rhombohedral C₄TiV₃ (R3̄m, rhombohedral) by r2SCAN -> magnetic moment 0.00 μB/formula unit